Calculated properties

Q: What does r²SCAN give for orthorhombic Ca3Ge3Zn2 (Cmcm)?
A: The CIELAB lightness is 78, the colour parameter a* is 3, the CIE b* is -3 and the chroma in the CIE L*a*b* colour space is 4.

Q: What does r²SCAN give for orthorhombic Al4Pd2ScSr (Amm2)?
A: The CIELAB lightness is 78, the colour parameter a* is 0.00, the CIE b* is 0.00 and the chroma in the CIE L*a*b* colour space is 0.00.

Q: What does r²SCAN give for hexagonal Ge2Ni3Sc (P6/mmm)?
A: The CIELAB lightness is 74, the colour parameter a* is -1, the CIE b* is -1 and the chroma in the CIE L*a*b* colour space is 2.

Q: What does r²SCAN give for tetragonal Ge3Ir4TiY2 (P-4m2)?
A: The CIELAB lightness is 73, the colour parameter a* is -1, the CIE b* is -2 and the chroma in the CIE L*a*b* colour space is 2.

Q: What does r²SCAN give for hexagonal LaMgSn (P6_3/mmc)?
A: The CIELAB lightness is 72, the colour parameter a* is 4, the CIE b* is -7 and the chroma in the CIE L*a*b* colour space is 8.

Task: estimate the r²SCAN+rVV10 result for monoclinic RhSTe2Y4 (P2/m).
Answer: CIELAB lightness 64, colour parameter a* -3, CIE b* -3 and chroma in the CIE L*a*b* colour space 4

Task: estimate the r²SCAN+rVV10 result for AgIrTe4 (P2/m).
Answer: CIELAB lightness 76, colour parameter a* 1, CIE b* 3 and chroma in the CIE L*a*b* colour space 3

Q: What does r²SCAN give for orthorhombic Cu7Ga2Zn2 (Imm2)?
A: The CIELAB lightness is 85, the colour parameter a* is 6, the CIE b* is 13 and the chroma in the CIE L*a*b* colour space is 15.

Task: estimate the r²SCAN result for tetragonal Al2AuPd9 (P4/mmm).
Answer: CIELAB lightness 83, colour parameter a* -1, CIE b* 6 and chroma in the CIE L*a*b* colour space 6

Q: What does r²SCAN give for orthorhombic In3NiY2 (Pmm2)?
A: The CIELAB lightness is 76, the colour parameter a* is 2, the CIE b* is 5 and the chroma in the CIE L*a*b* colour space is 6.

Q: What does r²SCAN give for orthorhombic Ga2InIr (Cmcm)?
A: The CIELAB lightness is 76, the colour parameter a* is 6, the CIE b* is 1 and the chroma in the CIE L*a*b* colour space is 6.

Q: What does r²SCAN+rVV10 give for tetragonal Ba2IrNSb (P4/mmm)?
A: The CIELAB lightness is 71, the colour parameter a* is 6, the CIE b* is 5 and the chroma in the CIE L*a*b* colour space is 8.

Task: estimate the r²SCAN result for tetragonal IrNdP (I4_1md).
Answer: CIELAB lightness 75, colour parameter a* -2, CIE b* 2 and chroma in the CIE L*a*b* colour space 3

Q: What does r²SCAN give for orthorhombic AlCo2Y2 (Immm)?
A: The CIELAB lightness is 77, the colour parameter a* is 2, the CIE b* is 1 and the chroma in the CIE L*a*b* colour space is 2.

Q: What does r²SCAN give for orthorhombic Ca2Ga3Si (Pmm2)?
A: The CIELAB lightness is 75, the colour parameter a* is -9, the CIE b* is 1 and the chroma in the CIE L*a*b* colour space is 9.

Task: estimate the r²SCAN result for orthorhombic Ga7InMg3 (Cmcm).
Answer: CIELAB lightness 89, colour parameter a* 1, CIE b* -2 and chroma in the CIE L*a*b* colour space 3